DFT results

Formula & Symmetry & Case & Theory & Thermopower at 300 K for a doping level of 1e+18 cm⁻³ [μV/K] & Thermopower at 300 K for a doping level of 1e+19 cm⁻³ [μV/K] & Thermopower at 300 K for a doping level of 1e+20 cm⁻³ [μV/K] \\
\hline
strontium germanate & P1̄, No. 2 & electron carriers & r2SCAN + SOC & -385 & -196 & -60 \\